Calculated properties

crystal & symmetry & theory & remark & result \\
\hline
monoclinic Ge$_8$SSe$_7$ & Pm & rev-vdW-DF2 & - & unit-cell volume 372.7 Å³; number of formula units Z 1; volume per atom 23.29 Å³ \\
UPt2Si2 & P4/nmm & r2SCAN meta-GGA & - & unit cell volume 175.2 Å³; number of atoms in the cell 10; volume per atom 17.52 Å³ \\
cubic SnNF & F$\bar{4}$3m & PET-MAD-S 1.6 (machine-learned potential) & - & unit cell volume 141.3 Å³; number of atoms in the cell 12 \\
L21 Co$_2$FeSi & - & r2SCAN meta-GGA & - & conventional cell volume 175.4 Å³; number of formula units Z 4 \\
monoclinic ZrO(NO$_3$)$_2$ & Pc & r2SCAN+rVV10 & - & unit-cell volume 281.6 Å³; number of formula units Z 2 \\
monoclinic Cs$_2$SiTe$_3$ & C2/m & r2SCAN+rVV10 & - & unit cell volume (24 atoms) 1050 Å³ \\
cubic SiGe$_7$ & P$\bar{4}$3m & DFT (PBEsol) & - & unit-cell volume (8 atoms) 180.5 Å³ \\
orthorhombic In$_8$Ga$_2$AsPSb$_8$ & C222 & r2SCAN meta-GGA & - & cell volume 1289 Å³; number of formula units Z 2 \\
tetragonal NaAgZnSnS$_4$ & I$\bar{4}$ & MACE-MPA-0+D3(BJ) (machine-learned potential) & - & conventional cell volume (Z = 2) 375.9 Å³ \\
orthorhombic RbAcSiO$_4$ & Pnma & r2SCAN meta-GGA & - & conventional cell volume 424.8 Å³; number of formula units Z 4 \\
Mo3NiB3 & Cmcm & r2SCAN meta-GGA & - & unit-cell volume 286.7 Å³; number of atoms in the cell 28; volume per atom 10.24 Å³ \\
monoclinic NaSr$_9$Fe$_5$Mo$_5$O$_{30}$ & C2 & r2SCAN+U & - & conventional cell volume 1226 Å³; number of formula units Z 2 \\
tetragonal ZrPd$_5$Zn & P4/mmm & SG4 & - & volume of the unit cell 110.8 Å³; number of atoms in the cell 7 \\
triclinic SbBrCl$_2$F$_6$ & P$\bar{1}$ & r2SCAN+D4 & - & volume of the unit cell (20 atoms) 375.2 Å³ \\
triclinic Cr$_5$F$_{12}$ & P$\bar{1}$ & r2SCAN meta-GGA & - & cell volume (Z = 1) 221.2 Å³ \\
cubic La$_3$IrBr$_3$ & I4$_1$32 & r2SCAN+rVV10 & - & unit cell volume (Z = 8) 1780 Å³ \\
rhombohedral Cs$_4$ZnPAs & R3m & DFT (PBEsol) & - & cell volume V (hexagonal axes) 891.2 Å³; number of formula units Z 3 \\
Li2SeO4 & Cmcm & SevenNet-0 (machine-learned potential) & - & conventional cell volume (28 atoms) 317.9 Å³ \\
monoclinic Ni$_5$O$_8$ & C2/m & r2SCAN+rVV10 & not the ground state & unit cell volume 239.5 Å³; number of formula units Z 2 \\
monoclinic CaZn$_3$Ge$_2$ & C2/m & r2SCAN meta-GGA & - & unit cell volume (24 atoms) 447.4 Å³ \\
SiGe & Cm & PET-MAD-S 1.6 (machine-learned potential) & - & unit cell volume (20 atoms) 428.0 Å³ \\
hexagonal Cr$_3$Ge & P6$_3$/mmc & r2SCAN meta-GGA & - & conventional cell volume (Z = 2) 96.41 Å³ \\
Cu2Be3S4 & C2 & r2SCAN meta-GGA & - & volume of the conventional unit cell (18 atoms) 264.4 Å³ \\
cubic HfTiNi$_4$ & F$\bar{4}$3m & PET-OMat-S (machine-learned potential) & - & unit cell volume 314.3 Å³; number of formula units Z 4 \\
orthorhombic CsNaPdSb$_2$ & Cmcm & r2SCAN+rVV10 & - & cell volume 627.4 Å³; number of atoms in the cell 20 \\
La3PdIn5 & P-62m & r2SCAN meta-GGA & - & unit cell volume (Z = 1) 243.1 Å³; volume per atom 27.01 Å³ \\
monoclinic LiAuS$_2$ & C2/m & PET-OMat-S (machine-learned potential) & - & conventional cell volume (Z = 2) 157.8 Å³ \\
monoclinic AgAuCdO$_2$ & C2/c & DFT (PBEsol) & - & unit-cell volume 347.1 Å³; number of atoms in the cell 20; volume per atom 17.36 Å³ \\
tetragonal TiTa & P4/mmm & r2SCAN meta-GGA & - & unit cell volume 140.5 Å³; number of atoms in the cell 8 \\
rhombohedral KIF$_2$ & R$\bar{3}$m & SevenNet-0 (machine-learned potential) & - & volume of the unit cell (hexagonal axes, 12 atoms) 291.6 Å³ \\
monoclinic Ti$_4$Ta$_4$W$_3$ & C2/m & DFT (PBEsol) & - & unit cell volume (22 atoms) 364.3 Å³ \\
trigonal ZrTi$_2$Pt$_3$Si$_3$ & P3m1 & SevenNet-0 (machine-learned potential) & - & cell volume 160.8 Å³; number of formula units Z 1 \\